First-principles data

Within r²SCAN, Rb3PbCu2F9 [P-3m1] is found to have an energy above the ground-state hull of 54 meV atom⁻¹, a cohesive energy per atom of 3.82 eV atom⁻¹, a density of states at the Fermi energy of 0.12 per eV per atom, a bare Sommerfeld coefficient of 4.3 mJ/(mol K²), a density of 5.33 g/cm3 and a ΔE_f with SOC of -2.416 eV atom⁻¹. ZnHf6Se2 [#189] was studied in r²SCAN, where its energy above the ground-state hull equals 120 meV atom⁻¹, its cohesive energy per atom equals 5.53 eV atom⁻¹, its density of states at the Fermi energy equals 0.39 per eV per atom, its bare Sommerfeld coefficient equals 8.28 mJ/(mol K²), its density equals 12.46 g/cm3 and its ΔE_f with SOC equals -0.568 eV atom⁻¹. Within r²SCAN, SnPt3La [#99] is found to have an energy above the ground-state hull of 45 meV atom⁻¹, a cohesive energy per atom of 5.77 eV atom⁻¹, a density of states at the Fermi energy of 0.38 per eV per atom, a bare Sommerfeld coefficient of 4.50 mJ/(mol K²), a density of 13.06 g/cm3 and a ΔE_f with SOC of -0.885 eV atom⁻¹. Within r²SCAN, Co4Eu2GeSi3 [#99] is found to have an energy above the ground-state hull of 7 meV atom⁻¹, a cohesive energy per atom of 4.65 eV atom⁻¹, a density of states at the Fermi energy of 0.59 per eV per atom, a bare Sommerfeld coefficient of 13.9 mJ/(mol K²) and a density of 7.44 g/cm3. Sc6PtAg5 [Immm] was studied in r²SCAN, where its energy above the ground-state hull equals 11 meV atom⁻¹, its cohesive energy per atom equals 4.14 eV atom⁻¹, its density of states at the Fermi energy equals 0.66 per eV per atom, its bare Sommerfeld coefficient equals 18.6 mJ/(mol K²), its density equals 7.13 g/cm3 and its ΔE_f with SOC equals -0.458 eV atom⁻¹. Within r²SCAN, Al6Cu2NiCa3 [#166] is found to have an energy above the ground-state hull of 46 meV atom⁻¹, a cohesive energy per atom of 3.72 eV atom⁻¹, a density of states at the Fermi energy of 0.33 per eV per atom, a bare Sommerfeld coefficient of 9.4 mJ/(mol K²) and a density of 3.57 g/cm3. Within r²SCAN, Y2V2Si2C [C2/m] is found to have an energy above the ground-state hull of 56 meV atom⁻¹, a cohesive energy per atom of 5.64 eV atom⁻¹, a density of states at the Fermi energy of 0.44 per eV per atom, a bare Sommerfeld coefficient of 7.28 mJ/(mol K²) and a density of 4.86 g/cm3. Pd2La2Si [#71] was studied in r²SCAN, where its energy above the ground-state hull equals 62 meV atom⁻¹, its cohesive energy per atom equals 5.02 eV atom⁻¹, its density of states at the Fermi energy equals 0.30 per eV per atom, its bare Sommerfeld coefficient equals 3.50 mJ/(mol K²) and its density equals 7.73 g/cm3. Sc4NIBr4 [C2/m] was studied in r²SCAN+rVV10, where its energy above the ground-state hull equals 23 meV atom⁻¹, its cohesive energy per atom equals 4.61 eV atom⁻¹, its density of states at the Fermi energy equals 0.10 per eV per atom, its bare Sommerfeld coefficient equals 2.4 mJ/(mol K²), its density equals 4.64 g/cm3 and its ΔE_f with SOC equals -1.699 eV atom⁻¹. Within r²SCAN, Hf6IrN4 [Cmcm] is found to have an energy above the ground-state hull of 33 meV atom⁻¹, a cohesive energy per atom of 7.47 eV atom⁻¹, a density of states at the Fermi energy of 0.33 per eV per atom, a bare Sommerfeld coefficient of 8.6 mJ/(mol K²), a density of 14.47 g/cm3 and a ΔE_f with SOC of -1.608 eV atom⁻¹. Ag5Y [#12] was studied in r²SCAN, where its energy above the ground-state hull equals 84 meV atom⁻¹, its cohesive energy per atom equals 3.18 eV atom⁻¹, its density of states at the Fermi energy equals 0.42 per eV per atom, its bare Sommerfeld coefficient equals 6.00 mJ/(mol K²) and its density equals 9.01 g/cm3. Within r²SCAN, CoFeP [#189] is found to have an energy above the ground-state hull of 15 meV atom⁻¹, a cohesive energy per atom of 4.68 eV atom⁻¹, a density of states at the Fermi energy of 0.46 per eV per atom, a bare Sommerfeld coefficient of 3.27 mJ/(mol K²) and a density of 7.50 g/cm3. Within r²SCAN+rVV10, Bi8InBa4 [#25] is found to have an energy above the ground-state hull of 62 meV atom⁻¹, a cohesive energy per atom of 3.16 eV atom⁻¹, a density of states at the Fermi energy of 0.36 per eV per atom, a bare Sommerfeld coefficient of 10.9 mJ/(mol K²), a density of 8.20 g/cm3 and a ΔE_f with SOC of -0.719 eV atom⁻¹. Sc3Ru2Si3 [Cmcm] was studied in r²SCAN, where its energy above the ground-state hull equals 3 meV atom⁻¹, its cohesive energy per atom equals 5.78 eV atom⁻¹, its density of states at the Fermi energy equals 0.36 per eV per atom, its bare Sommerfeld coefficient equals 6.72 mJ/(mol K²) and its density equals 5.20 g/cm3. Within r²SCAN, Zr3C2O [#12] is found to have an energy above the ground-state hull of 0.0 meV atom⁻¹, a cohesive energy per atom of 7.55 eV atom⁻¹, a density of states at the Fermi energy of 0.26 per eV per atom, a bare Sommerfeld coefficient of 3.72 mJ/(mol K²) and a density of 6.79 g/cm3. Within r²SCAN, Mn4Ni15Al [P4/mmm] is found to have an energy above the ground-state hull of 2 meV atom⁻¹, a cohesive energy per atom of 4.56 eV atom⁻¹, a density of states at the Fermi energy of 0.45 per eV per atom, a bare Sommerfeld coefficient of 21.4 mJ/(mol K²) and a density of 8.41 g/cm3. Within r²SCAN, Pt4PdMg5 [#123] is found to have an energy above the ground-state hull of 4 meV atom⁻¹, a cohesive energy per atom of 4.41 eV atom⁻¹, a density of states at the Fermi energy of 0.19 per eV per atom, a bare Sommerfeld coefficient of 4.6 mJ/(mol K²), a density of 10.82 g/cm3 and a ΔE_f with SOC of -0.842 eV atom⁻¹. AuPd4Mg2Sb [#166] was studied in r²SCAN, where its energy above the ground-state hull equals 40 meV atom⁻¹, its cohesive energy per atom equals 3.79 eV atom⁻¹, its density of states at the Fermi energy equals 0.35 per eV per atom, its bare Sommerfeld coefficient equals 6.64 mJ/(mol K²), its density equals 10.01 g/cm3 and its ΔE_f with SOC equals -0.565 eV atom⁻¹. Rh3YSi7 [#167] was studied in r²SCAN, where its energy above the ground-state hull equals 5 meV atom⁻¹, its cohesive energy per atom equals 5.53 eV atom⁻¹, its density of states at the Fermi energy equals 0.12 per eV per atom, its bare Sommerfeld coefficient equals 3.1 mJ/(mol K²) and its density equals 5.97 g/cm3. Within r²SCAN, RhZrHf4 [#123] is found to have an energy above the ground-state hull of 41 meV atom⁻¹, a cohesive energy per atom of 6.38 eV atom⁻¹, a density of states at the Fermi energy of 0.89 per eV per atom, a bare Sommerfeld coefficient of 12.66 mJ/(mol K²), a density of 12.13 g/cm3 and a ΔE_f with SOC of -0.292 eV atom⁻¹. Within r²SCAN, Nb4GeC2N [P-6m2] is found to have an energy above the ground-state hull of 65 meV atom⁻¹, a cohesive energy per atom of 6.94 eV atom⁻¹, a density of states at the Fermi energy of 0.41 per eV per atom, a bare Sommerfeld coefficient of 7.68 mJ/(mol K²) and a density of 7.82 g/cm3. Within r²SCAN, BaPdIn2Ge [I4mm] is found to have an energy above the ground-state hull of 0.0 meV atom⁻¹, a cohesive energy per atom of 3.62 eV atom⁻¹, a density of states at the Fermi energy of 0.39 per eV per atom, a bare Sommerfeld coefficient of 4.65 mJ/(mol K²) and a density of 7.25 g/cm3. Zn4Cu4Sr3 [#12] was studied in r²SCAN, where its energy above the ground-state hull equals 50 meV atom⁻¹, its cohesive energy per atom equals 2.58 eV atom⁻¹, its density of states at the Fermi energy equals 0.52 per eV per atom, its bare Sommerfeld coefficient equals 13.4 mJ/(mol K²) and its density equals 5.46 g/cm3. Cu3La2Ge5 [#72] was studied in r²SCAN, where its energy above the ground-state hull equals 64 meV atom⁻¹, its cohesive energy per atom equals 4.40 eV atom⁻¹, its density of states at the Fermi energy equals 0.31 per eV per atom, its bare Sommerfeld coefficient equals 7.4 mJ/(mol K²) and its density equals 7.36 g/cm3. Within r²SCAN, In2Ni4Y3 [#12] is found to have an energy above the ground-state hull of 75 meV atom⁻¹, a cohesive energy per atom of 4.40 eV atom⁻¹, a density of states at the Fermi energy of 0.66 per eV per atom, a bare Sommerfeld coefficient of 14.04 mJ/(mol K²) and a density of 6.98 g/cm3. InMgSc [#189] was studied in r²SCAN, where its energy above the ground-state hull equals 18 meV atom⁻¹, its cohesive energy per atom equals 3.08 eV atom⁻¹, its density of states at the Fermi energy equals 0.17 per eV per atom, its bare Sommerfeld coefficient equals 1.23 mJ/(mol K²) and its density equals 4.46 g/cm3. Within r²SCAN+rVV10, CaIn2Sb2 [R-3m] is found to have an energy above the ground-state hull of 0.0 meV atom⁻¹, a cohesive energy per atom of 3.19 eV atom⁻¹, a density of states at the Fermi energy of 0.04 per eV per atom, a bare Sommerfeld coefficient of 0.45 mJ/(mol K²), a density of 5.37 g/cm3 and a ΔE_f with SOC of -0.569 eV atom⁻¹. Within r²SCAN, CuAg6Se4 [#121] is found to have an energy above the ground-state hull of 57 meV atom⁻¹, a cohesive energy per atom of 2.93 eV atom⁻¹, a density of states at the Fermi energy of 0.30 per eV per atom, a bare Sommerfeld coefficient of 7.9 mJ/(mol K²) and a density of 7.80 g/cm3. Within r²SCAN, In12Ag6Ba [#166] is found to have an energy above the ground-state hull of 90 meV atom⁻¹, a cohesive energy per atom of 2.62 eV atom⁻¹, a density of states at the Fermi energy of 0.37 per eV per atom, a bare Sommerfeld coefficient of 16.7 mJ/(mol K²) and a density of 7.67 g/cm3. Ga4MgYb [#187] was studied in r²SCAN, where its energy above the ground-state hull equals 0.0 meV atom⁻¹, its cohesive energy per atom equals 2.97 eV atom⁻¹, its density of states at the Fermi energy equals 0.22 per eV per atom, its bare Sommerfeld coefficient equals 3.12 mJ/(mol K²), its density equals 6.96 g/cm3 and its ΔE_f with SOC equals -0.455 eV atom⁻¹. Hf2TiNiPd3As4 [Pm] was studied in r²SCAN, where its energy above the ground-state hull equals 19 meV atom⁻¹, its cohesive energy per atom equals 4.97 eV atom⁻¹, its density of states at the Fermi energy equals 0.11 per eV per atom, its bare Sommerfeld coefficient equals 3.0 mJ/(mol K²), its density equals 9.66 g/cm3 and its ΔE_f with SOC equals -0.798 eV atom⁻¹. Within r²SCAN+rVV10, Ba6As2NSe [P21/c] is found to have an energy above the ground-state hull of 73 meV atom⁻¹, a cohesive energy per atom of 3.98 eV atom⁻¹, a density of states at the Fermi energy of 0.26 per eV per atom, a bare Sommerfeld coefficient of 6.1 mJ/(mol K²) and a density of 5.05 g/cm3.